Simulation summary

triclinic C16H18ClN3O2 in No. 2 / r2SCAN+rVV10 / m_e*: 33.00 mₑ
La3ScS6 in R-3 / r2SCAN+rVV10 / m_e*: 3.00 mₑ
C22H30N12NiO8 in P-1 / r2SCAN+rVV10 / m_e*: 6.30 mₑ
tetragonal La2CdZnBi2O2 in No. 115 / DFT-HSE06 / m_e*: 1.12 mₑ
hexagonal LiBaBi in No. 194 / r2SCAN+rVV10 / m_e*: 0.38 mₑ
BaBe2(BO3)F3 in P63 / DFT-r2SCAN / m_e*: 0.61 mₑ
orthorhombic Ag3VSe4 in No. 31 / r2SCAN+rVV10 / m_e*: 2.30 mₑ
C20H14O4 in P-1 / r2SCAN+rVV10 / m_e*: 6.20 mₑ
ZrS2Br2 in P-1 / r2SCAN+rVV10 / m_e*: 3.90 mₑ
zircon-type yttrium orthovanadate / DFT-r2SCAN / m_e*: 1.20 mₑ
hexagonal W2MoTe2Se4 in No. 187 / r2SCAN+rVV10 / m_e*: 0.50 mₑ
rhombohedral TlZnGaO4 in No. 160 / HSE06 with spin-orbit coupling where it matters, over all directions / m_e*: 0.23 mₑ
monoclinic BaSr3Zr4O12 in No. 6 / DFT-r2SCAN / m_e*: 0.72 mₑ
cubic KPbOF in No. 216 / r2SCAN, over all directions / m_e*: 1.00 mₑ
V3SeI7 in P1 / r2SCAN+U+rVV10 / m_e*: 4.30 mₑ
tetragonal Cd3SnSe4 in No. 121 / DFT-PBEsol / m_e*: 0.30 mₑ
monoclinic Ag2Pd(NO2)4 in No. 14 / DFT-r2SCAN / m_e*: 5.90 mₑ
Y3Ga5O12 in Ia-3d / r2SCAN, without spin-orbit coupling, over all directions / m_e*: 0.35 mₑ
rhombohedral K3SbSeS3 in No. 161 / r2SCAN+rVV10 / m_e*: 1.10 mₑ
monoclinic Ba2MgAl2As4 in No. 12 / r2SCAN+rVV10 / m_e*: 0.34 mₑ
cubic Cs2Sn2O3 in No. 199 / r2SCAN+rVV10 / m_e*: 0.98 mₑ
tetragonal Ba3CaMg4P4H4 in No. 107 / DFT-PBEsol / m_e*: 0.38 mₑ
tetragonal CsRb2OsO4 in No. 119 / DFT-r2SCAN / m_e*: 8.30 mₑ
orthorhombic zirconium germanate in No. 65 / LMBJ / m_e*: 0.52 mₑ
triclinic C16H11BrO in No. 1 / r2SCAN+rVV10 (remark: doubtful) / m_e*: 5.07 mₑ
monoclinic Cs2SrSn2S4 in No. 12 / TASK / m_e*: 0.51 mₑ
monoclinic C7H6AgN5 in No. 14 / r2SCAN+rVV10 / m_e*: 1.60 mₑ
monoclinic TlMgFeCl5 in No. 15 / r2SCAN+U+rVV10 / m_e*: 42.00 mₑ
orthorhombic magnesium germanium arsenide in No. 33 / DFT-PBEsol / m_e*: 0.08 mₑ
tetragonal Cs2IrO2Cl4 in No. 139 / r2SCAN+rVV10 / m_e*: 11.00 mₑ
Fr3As2Br9 in P-3m1 / r2SCAN+rVV10 / m_e*: 0.40 mₑ
rhombohedral Ca2AuO2Br in No. 166 / DFT-HSE06 / m_e*: 0.53 mₑ